Calculated properties

Rh4Cu3CaO12 (space group Im-3)
functional: r²SCAN
L* value: 64
redness (a*): 1
colour coordinate b*: 4
metric chroma C*ab: 4